Simulation summary

Task: estimate the r²SCAN result for the vanadium bismuth aluminum oxide V2Bi2Al2O9 in Pbam.
Answer: total magnetic moment 0.00 μB/formula unit